Q: What does r2SCAN with HSE06 band edges give for Sn replacing Ge in triclinic ordered Ge0.1875Si0.8125 (P1) (1a site (0.5, 0.82, 0.06), most favorable growth conditions for the defect)?
A: The defect formation energy of the 0 charge state for E_F at the valence band edge is 0.51 eV.

Task: estimate the HSE12+SOC result for VMn2 (I4/mmm).
Answer: N(E) within ~0.2 eV of E_F 0.517 states/eV per atom and mean Fermi velocity ⟨v_F⟩ 4.608 10⁵ m/s

Q: What does HSE06 give for C4H7Al3FN2O12P3 (P-1)?
A: The calculated direct gap E_g^dir is 6.14 eV and the bandgap calculated with spin–orbit coupling (SOC) is 6.14 eV.

Q: What does r2SCAN+D3(BJ)-ATM+SOC give for monoclinic LuAlBr6 (C2)?
A: The calculated bandgap energy is 3.97 eV.

Task: estimate the r2SCAN+U+rVV10 result for orthorhombic Tl2TiCl5 (Pmmm).
Answer: effective hole mass parallel to b 5.5 m0 and hole mass along the a-axis 8.8 m0

Task: estimate the r2SCAN result for tetragonal Ta5W4 (I4/mmm).
Answer: DOS at the Fermi level (SOC included) 0.77 per eV per atom and E_coh (SOC) 7.64 eV/atom

Q: What does PBEsol give for TaRhNiCu (I-4m2)?
A: The formation energy per atom is -0.36 eV/atom.

Q: What does r2SCAN+rVV10 give for tetragonal ZnInAlTe4 (I-4) (at T = 600 K)?
A: The lattice contribution to the thermal conductivity is 2.2 W m-1 K-1, the k_L (no isotope scattering) is 2.2 W m-1 K-1, the lattice contribution to the thermal conductivity with 100 nm grains is 1.5 W m-1 K-1, the lattice heat diffusivity is 1.7 mm²/s, the C_V per unit volume is 1.28 MJ/(m³ K) and the anharmonic linewidth/frequency (heat-capacity-weighted, %) is 2.6.